Computed values

Task: estimate the r2SCAN meta-GGA result for BaTeO4 in P21/c.
Answer: cell volume (24 atoms) 406.8 Å³

Task: estimate the r2SCAN meta-GGA result for Nb5N4 in I4/m.
Answer: volume of the unit cell (18 atoms) 208.8 Å³ and volume per atom 11.60 Å³

Task: estimate the PET-MAD-S 1.6 (machine-learned potential) result for ZrSi2N4 in Pm.
Answer: volume of the unit cell (Z = 2) 170.2 Å³

Q: What does PET-OMat-S (machine-learned potential) give for Y6AsPS4 in C2/m?
A: The unit-cell volume is 528.2 Å³, the number of formula units Z is 2 and the volume per atom is 22.01 Å³.